Simulation summary

Q: What does DFT-PBEsol give for ordered Hf0.5Ti0.5Br3 (Fm-3m) (remark: not the ground state)?
A: The N(E) within ~0.2 eV of E_F is 0.596 states/eV per atom, the spin polarization P close to the Fermi level is 82.17 %, the Hill shear modulus is 21.03 GPa, the modulus of elasticity (Hill average) is 53.15 GPa, the C11 is 92.33 GPa and the C12 is 9.98 GPa.

Q: What does WC give for Ba2SrScO6 (Fm-3m) (external pressure of 8 GPa)?
A: The N(E) within ~0.2 eV of E_F is 1.346 states/eV per atom.

Task: estimate the DFT-PBEsol result for CaIr2O6 (P-31m) (in the BaIr2O6 lattice).
Answer: N(E) within ~0.2 eV of E_F 0.706 states/eV per atom, spin polarization P close to the Fermi level 59.86 % and highest spin magnetic moment among all atomic sites 0.562 μ_B

Q: What does PBEsol+U give for TmCd3 (Pm-3m)?
A: The N(E) within ~0.2 eV of E_F is 2.329 states/eV per atom, the ⟨v_F⟩ is 1.992 10⁵ m/s, the spin polarization P close to the Fermi level is -76.25 % and the highest spin magnetic moment among all atomic sites is 1.191 μ_B.

Q: What does DFT-r2SCAN give for Y3IrNi2 (P4/mmm) (remark: doubtful)?
A: The N(E) within ~0.2 eV of E_F is 0.559 states/eV per atom.

Q: What does DFT-HSE06 give for SrLaZn2Si2 (P-3m1) (+2.25% biaxial strain in the (0001) plane)?
A: The N(E) within ~0.2 eV of E_F is 0.316 states/eV per atom.

Task: estimate the DFT-r2SCAN result for Cd3S2Te (Immm).
Answer: N(E) within ~0.2 eV of E_F 0.101 states/eV per atom

Q: What does DFT-HSE06 give for Ag5Pt2 (I4/mmm)?
A: The N(E) within ~0.2 eV of E_F is 0.377 states/eV per atom.